DFT results

PtPd₄MgSb (P4/mmm) was studied in r2SCAN, where its average net Bader charge per Mg atom equals 1.63 e, its average net Bader charge per Pd atom equals -0.36 e, its average net Bader charge per Pt atom equals -0.85 e and its average net Bader charge per Sb atom equals 0.64 e.

Within r2SCAN, InNi₂Tm₄Ge₄ (C2/m) is found to have an average net Bader charge per Tm atom of 1.53 e, an average net Bader charge per Ni atom of -0.57 e, an average net Bader charge per In atom of -0.49 e and an average net Bader charge per Ge atom of -1.12 e.